First-principles data

tetragonal UB4 (uranium tetraboride) (space group P4/mbm) by PBEsol -> cell volume V (Z = 4) 190.6 Å³, volume per atom 9.530 Å³
rhombohedral Sn2Si5 (space group R3m) by GFN1-xTB (tight binding) -> volume of the conventional unit cell (hexagonal axes, 42 atoms) 1026 Å³
cubic Ti3Zn (space group Pm-3n) by PET-OMAD-S (machine-learned potential) -> conventional cell volume 123.2 Å³, number of atoms in the cell 8
orthorhombic HfTa2NbC4 (space group Pmmm) by SG4 -> volume of the conventional unit cell 89.72 Å³, number of atoms in the cell 8
orthorhombic Mg3CdO4 (space group Pmmm) by PBEsol -> unit-cell volume 83.45 Å³, number of formula units Z 1
PuSb (space group P63/mmc) by TM -> cell volume 120.8 Å³, number of formula units Z 2
tetragonal TaRh4Al5 (space group P4/mmm) by PBEsol -> cell volume 137.7 Å³, number of atoms in the cell 10
tetragonal V2In (space group I4/mmm) by PET-OMAD-S (machine-learned potential) -> volume of the conventional unit cell (6 atoms) 93.39 Å³, volume per atom 15.57 Å³